DFT results

Within AMSET without the carriers' screening of phonons (r2SCAN's bands fitted to HSE06's, with spin-orbit coupling), LaCo4Sn3Sb9 [R3, rhombohedral] (temperature: 600, bands: hse06, carriers: electrons, doping: 19) is found to have a Seebeck coefficient with 10¹⁹ electrons per cm³ at 600 K by AMSET of -452 μV/K, a peak power factor with electrons at 600 K by AMSET of 59.8 μW/(cm K²), a peak power factor with electrons at 600 K by AMSET along the best axis of 64.6 μW/(cm K²), a ratio of the best axis's peak power factor with electrons at 600 K by AMSET to the worst axis's at that doping of 1.1 and a peak figure of merit with electrons at 600 K for an assumed lattice of 2.02.